Simulation summary

| compound | symmetry | system | functional | result |
|---|---|---|---|---|
| Y3O4Cl | Cmcm | - | r2SCAN meta-GGA | modulus of rigidity 32 GPa; Young's modulus 87 GPa |
| MnTe2S6 | #12 | (1 0 0) surface plane, S-terminated, with Te beneath | r²SCAN+rVV10 | isotropic surface stress f (tensile positive) 0.2 N/m |
| Th2MnAl3 | #194 | (20-21) surface plane | r2SCAN meta-GGA | surface energy σ 1.38 J/m^2 |
| zinc-blende ZnSe | F-43m | Zn vacancy | HSE06 hybrid DFT | magnetic moment (q = 0) 0 μB; magnetic moment (q = -1) 1 μB; magnetic moment (q = -2) 0 μB |
| Cs2NaAlP2 | Ibam | - | r²SCAN+rVV10 | magnitude of the Na quadrupole coupling constant 3.47 MHz; max. NQR freq. (Na) 1.85 MHz; principal EFG component V_zz at the Al site -0.23 ×10²¹ V/m²; asymmetry parameter of the electric field gradient at Al 0.87; magnitude of the Al quadrupole coupling constant 0.831 MHz; max. NQR freq. (Al) 0.225 MHz |
| Co3Sn5Ge | C2/m | - | r2SCAN meta-GGA | free-carrier plasma frequency 3.06 eV; Fermi-surface rms average of v_F 5.23 ×10⁵ m/s; ρ_0 × λ 35.7 ×10⁻¹⁶ Ω m²; minimum plasma frequency 2.81 eV; largest principal value of ω_p 3.41 eV; ρλ product along the best axis 29.0 ×10⁻¹⁶ Ω m² |
| Eu2O2(SO4) | #15 | - | optB86b-vdW | local spin moment on Eu 6.04 μB; local spin moment on O 0.25 μB |
| YCuOSe | P4/nmm | electrons | r²SCAN + SOC | thermopower S with 1e+18 carriers/cm³ at room temperature -336 μV K⁻¹; thermopower S with 1e+19 carriers/cm³ at room temperature -155 μV K⁻¹; thermopower S with 1e+20 carriers/cm³ at room temperature -45 μV K⁻¹ |
| Mg6Sn2Ge | #71 | - | r2SCAN meta-GGA | modulus of rigidity 39.4 GPa; Young's modulus 93.2 GPa; Poisson's ratio (μ) 0.18; volumetric mass density 3.46 g/cm³; bulk modulus (K) 48.9 GPa; universal elastic anisotropy (A_U) 0.03 |
| Ca4NF5 | #71 | electron carriers | HSE06 + SOC | thermopower S with 1e+18 carriers/cm³ at room temperature -412 μV K⁻¹; thermopower S with 1e+19 carriers/cm³ at room temperature -220 μV K⁻¹; thermopower S with 1e+20 carriers/cm³ at room temperature -73 μV K⁻¹ |
| V2Al5Ge5 | #63 | - | r2SCAN meta-GGA | reflectivity at 450 nm 58 %; reflectivity at 550 nm 57 %; reflectivity at 633 nm 55 %; reflectivity at 650 nm 54 % |
| SrCuCmSe3 | #63 | - | r²SCAN+rVV10 | E_f -1.74 eV/atom |
| B6O | #166 | (10-11) surface plane, O-terminated, with 2 B beneath, from the bulk band edges | r2SCAN meta-GGA | surface ionization energy 6.32 eV |
| FeAlO(PO4) | #14 | calculated at 300 K | r²SCAN+U | ω at 50% κ_ph accumulation (100 nm grains) 74 cm^-1; ω at 90% κ_ph accumulation (100 nm grains) 219 cm^-1 |
| AgIn2SbTe2 | Cm | Pb substituting for In, 1 in 12 | DFT (PBEsol) | substitution energy E_sub 0.67 eV |
| BaAuInGa2 | #44 | - | r2SCAN meta-GGA | average net Bader charge per Ba atom 1.27 e; average net Bader charge per Au atom -1.12 e; average net Bader charge per In atom 0.15 e; average net Bader charge per Ga atom -0.15 e |